r2SCAN+rVV10 predicts that CaSc2I6 [P312, #149] has a formation energy from the elements of -1.45 eV/atom.
DFT-r2SCAN predicts that Ta2VW6As [P4/nmm, #129] has a formation energy from the elements of -0.16 eV/atom.
PET-MAD-S 1.6 (machine-learned potential) predicts that Sb2GaP2As [P3m1, #156] (remark: doubtful: it relaxed to a cell whose proportions differ from the given one's by over 8%) has a formation energy from the elements of 0.00 eV/atom.
r2SCAN+rVV10 gives TlTaBr8 [P-1, #2] a formation energy from the elements of -0.83 eV/atom.
DFT-r2SCAN predicts that Na2LiAlF6 [P21/c, #14] has a formation energy from the elements of -3.44 eV/atom.
Experimentally, TlCuSe (P4/nmm) has a formation enthalpy of -81.37 kJ/mol (298 K, EMF). r2SCAN+rVV10 gives TlCuSe [Pnma, #62] a formation energy from the elements of -0.30 eV/atom.
r2SCAN+D4 gives CH2PN [Cm] a formation energy from the elements of 0.25 eV/atom.
r2SCAN+rVV10 gives NaBrF4 [I4/mcm, #140] a formation energy from the elements of -1.72 eV/atom.
r2SCAN+U predicts that Mn2InSbO6 [R3, #146] has a formation energy from the elements of -1.91 eV/atom.
DFT-PBEsol gives Y2InN3 [P-3m1, #164] a formation energy from the elements of -1.22 eV/atom.
DFT-r2SCAN gives LaRh2Ga2 [P4/nmm, #129] a formation energy from the elements of -0.89 eV/atom.
r2SCAN+rVV10 gives ordered Hg0.5Zn0.5Cl2 [I-4, #82] a formation energy from the elements of -1.09 eV/atom.
r2SCAN+rVV10 predicts that RbCeO2(OH) [Pmma, #51] has a formation energy from the elements of -2.48 eV/atom.
DFT-r2SCAN gives Au3Cd [I4/mmm, #139] a formation energy from the elements of -0.16 eV/atom.
DFT-r2SCAN predicts that MnPt2 [Pnma, #62] has a formation energy from the elements of -0.59 eV/atom.
r2SCAN+rVV10 predicts that SrHgBr4 [I41/a, #88] has a formation energy from the elements of -1.46 eV/atom.